Calculated properties

Crystal & Symmetry & System & Theory & Remark & Result \\
\hline
Sc$_3$Ti$_5$N$_8$ & R-3m & - & r²SCAN & - & E$_f$ -2.03 eV/atom \\
RbLiCuAlSnS$_5$ & P222$_1$ & copper-site nickel & the study of a defect (r²SCAN, along one configuration coordinate) & - & room-temperature linewidth of the acceptor emission band 0.31 eV; defect Huang-Rhys factor S 7.9 \\
Si(001)/ZrSi$_2$(010) heterointerface with Sb atoms occupying Si sites & - & at a coverage of 1.69 × 10¹⁴ atoms cm⁻² & HSE & the contact is strongly strained; an idealized interface; the same calculation in r2SCAN failed its lab check & interface segregation energy E$_{seg}$ with respect to bulk Si -0.82 eV; bulk-to-interface segregation energy ΔE$_{seg}$ (ZrSi$_2$ bulk reference) 0.32 eV; energy to move the dopant from the silicon interior to the ZrSi$_2$ interior -1.14 eV \\
Ta3B2 & P4/mbm & - & r²SCAN & - & energy of the highest-frequency phonon mode 76 meV \\
Ba(NH$_3$)$_2$S$_2$ & P-1 & - & r²SCAN+rVV10 shifted to the HSE06 gap & - & real part of the refractive index at 589 nm with the electric field 28° off the b axis 1.90; index of refraction at 29° to the a-axis for a wavelength of 589 nm 1.91; principal refractive index at 589 nm (axis nearly normal to the ab plane) 2.06 \\
Sc3GaO6 & R-3 & O vacancy, site 18f at 0.03 0.21 0.4, in the growth that favours it most & r²SCAN with HSE06 band edges & further charges may be stable & formation energy at the VBM for charge state +2 -4.17 eV; formation energy at the VBM for charge state +1 -0.77 eV; formation energy at the VBM for charge state 0 2.81 eV \\
amorphous Hf0.8B0.2O1.9 on GaN & - & - & r²SCAN & a learned potential made the glass & density of the insulating layer 7.799 g/cm3; optical permittivity of the dielectric 3.772 \\
Rb$_2$UO$_4$ & I4/mmm & - & r²SCAN+rVV10 & - & bulk modulus K 65 GPa \\
PrRhGe3 & I4mm & holes & HSE & - & S (300 K, doping 1e+18 cm⁻³) 0 μV K⁻¹; S (300 K, doping 1e+19 cm⁻³) 0 μV K⁻¹; S (300 K, doping 1e+20 cm⁻³) 0 μV K⁻¹; S (300 K, doping 1e+21 cm⁻³) 1 μV K⁻¹ \\
In$_4$NAs$_3$ & Pmm2 & -0.75% (001) biaxial strain & GGA-PBEsol & - & V/N 24.3 Å3/atom \\
Zr2Co2Pd & P4/mbm & - & r²SCAN & - & electron occupation of the 4d subshell per zirconium atom 3.1; normalized first moment of the occupied Zr 4d projected density of states about E$_F$ -2.39 eV; electron occupation of the 3d subshell per cobalt atom 7.8; normalized first moment of the occupied Co 3d projected density of states about E$_F$ -2.13 eV; electron occupation of the 4d subshell per palladium atom 9.2; normalized first moment of the occupied Pd 4d projected density of states about E$_F$ -3.22 eV \\
tetragonal titanium aluminide (101) on top of rhombohedral molybdenum disulfide (0001) & - & - & r²SCAN+rVV10 with HSE06 band edges & this method failed a lab check: a barrier's change between two metals on one substrate & Schottky barrier Φ$_n$ 0.57 eV; Schottky barrier Φ$_p$ 0.84 eV \\
tetragonal zinc thiogallate (100) on a monoclinic tantalum oxynitride (100) substrate & - & - & r²SCAN+rVV10 & - & work of separation W$_{sep}$ 0.770 J/m²; shortest distance across the interface 1.82 Å; interfacial dipole energy 0.625 eV \\
Cu$_2$AlSe$_2$S & Cc & - & r²SCAN & - & V/N 20.1 Å3/atom \\
CaLaIn$_2$ & P4/mmm & - & r²SCAN & - & shortest Ca–In distance 3.31 Å; shortest La–In distance 3.44 Å \\
FeVSe$_4$ & Cm & - & r²SCAN + spin-orbit coupling & - & MAE/V 0.30 MJ/m³; E$_{MAE}$ 0.11 meV per magnetic atom; spin contribution to the magnetization 0.09 T \\
V$_5$Cr$_5$Ge$_6$ & Cm & - & r²SCAN & - & V/N 14.2 Å3/atom \\
ScSbNi2O6 & R3 & -0.5% biaxial strain in the (11-20) plane & SevenNet-l3i5 (machine-learned potential) & not the ground state & minimum optical phonon frequency ω$_{min}$ at the Γ point (imaginary modes negative) 155.6 cm-1 \\
junction between In$_{0.9375}$Al$_{0.0625}$As$_{0.1875}$P$_{0.8125}$ and In$_{0.8125}$Al$_{0.1875}$P (substrate: InP(001)) & - & - & HSE06 + spin-orbit coupling & - & conduction-band edge of In$_{0.8125}$Al$_{0.1875}$P above that of In$_{0.9375}$Al$_{0.0625}$As$_{0.1875}$P$_{0.8125}$ 0.260 eV; valence-band edge of In$_{0.9375}$Al$_{0.0625}$As$_{0.1875}$P$_{0.8125}$ above that of In$_{0.8125}$Al$_{0.1875}$P 0.110 eV; computed band gap E$_g$ of In$_{0.9375}$Al$_{0.0625}$As$_{0.1875}$P$_{0.8125}$ 1.306 eV; computed band gap E$_g$ of In$_{0.8125}$Al$_{0.1875}$P 1.676 eV \\
SrAu$_2$Ga & R-3m & - & r²SCAN & - & V/N 23.7 Å3/atom \\
YCuSnS3 & P21/m & - & r²SCAN & - & energy above hull (E$_{hull}$) 27 meV per atom; cohesive energy (E$_{coh}$) 4.57 eV/atom; theoretical density 4.60 g/cm3; ΔH$_f$ (incl. SOC) -1.204 eV/atom \\
Ti$_2$Mn$_2$CoIrGe$_2$ & P-4m2 & - & r²SCAN & - & shortest Co–Ge distance 2.51 Å; shortest Mn–Ge distance 2.51 Å; shortest Ti–Mn distance 2.52 Å; shortest Ti–Ir distance 2.56 Å \\
BaFe2Se3 & Pmc21 & - & r²SCAN+rVV10 & - & average Bader charge of Ba 1.52 e; average Bader charge of Fe 0.75 e; average Bader charge of Se -1.01 e \\
IrAlO$_4$ & I4$_1$md & +2% [110] uniaxial strain, lateral dimensions fixed & r²SCAN & - & average DOS within approximately ±0.4 eV of the Fermi level 0.321 states/eV per atom; strain energy 3.831 meV per atom; tension-positive uniaxial stress 6.680 GPa \\
WTiC2 & P-6 & - & MS-PBEl & - & V/N 11.3 Å3/atom \\
CaMgSc$_4$S$_8$ & R3m & - & r²SCAN & - & low-frequency dielectric constant 13.3 \\
L10 PdAg & P4/mmm & - & r²SCAN & - & bulk modulus K 140 GPa \\
SmPaSe$_4$ & C2/m & - & r²SCAN+rVV10 & - & CBM effective mass 5.10 m0 \\
NaNb$_2$WO$_8$ & P-1 & - & r²SCAN+U & - & splitting between the top valence band and the next same-spin band 1.60 eV \\
Fe$_7$C$_3$ & Pnma & Cu at infinite dilution & r²SCAN & it replaces Fe & E$_{sol}$ at the solubility limit 0.79 eV; solute relaxation volume 0.5 Å³ per solute atom \\
C$_6$H$_4$N$_4$O$_3$Zn & P2$_1$/c & - & r²SCAN+rVV10 shifted to the HSE06 gap & - & n$_∞$ 1.85; ε$_∞$ 3.41; refractive index at a wavelength of 589 nm 1.90; optical birefringence (λ → ∞) 0.414; 589 nm birefringence 0.455; constringence 20 \\
NiPdCuAl & I-4m2 & - & r²SCAN & - & ε$_2$ at 0.5 eV excluding the intraband (Drude) term 30; ε$_2$ at 0.75 eV excluding the intraband (Drude) term 18; ε$_2$ at 1 eV excluding the intraband (Drude) term 21; ε$_2$ at 1.25 eV excluding the intraband (Drude) term 21; ε$_2$ at 1.5 eV excluding the intraband (Drude) term 20; ε$_2$ at 2 eV excluding the intraband (Drude) term 15 \\